r2SCAN+rVV10 gives CsCl-type yttrium monoantimonide a unit-cell volume (Z = 1) of 54.24 Å³.
r2SCAN predicts that trigonal potassium fluorogermanate has a unit cell volume of 125.8 Å³ and a number of atoms in the cell of 9.
SevenNet-0 (machine-learned potential) gives TiV3In2B2 in P3m1 a unit cell volume of 116.8 Å³ and a number of atoms in the cell of 8.
MACE-MPA-0 (machine-learned potential) predicts that Rh$_2$Sb in Fm$\bar{3}$m has a unit cell volume of 218.7 Å³ and a number of atoms in the cell of 12.
r2SCAN gives LaZn$_3$Ga$_2$ in C2/m a conventional cell volume of 453.4 Å³ and a number of atoms in the cell of 24.
r2SCAN predicts that V$_2$FeB$_6$ in R$\bar{3}$m has a unit cell volume (hexagonal axes) of 419.6 Å³ and a number of formula units Z of 6.
r2SCAN gives La$_4$Pt$_3$Zn in Pmm2 a conventional cell volume of 206.8 Å³, a number of formula units Z of 1 and a volume per atom of 25.85 Å³.
PBE+U gives Na2CoSn2O6 in Fdd2 a unit cell volume of 1477 Å³, a number of formula units Z of 8 and a volume per atom of 16.78 Å³.
PBE+D3(BJ) gives As$_4$S$_3$Te$_3$ in C2/m a cell volume V of 480.9 Å³ and a number of formula units Z of 2.
r2SCAN+rVV10 gives K$_2$NdYS$_4$ in P2/m a unit-cell volume (Z = 1) of 211.9 Å³.
r2SCAN gives NaLiAu$_2$F$_8$ in C2/m a volume of the unit cell of 338.9 Å³, a number of atoms in the cell of 24 and a volume per atom of 14.12 Å³.
SevenNet-l3i5 (machine-learned potential) predicts that Ba$_2$ZrSnO$_6$ in P4/mmm has a volume of the unit cell (Z = 1) of 150.2 Å³.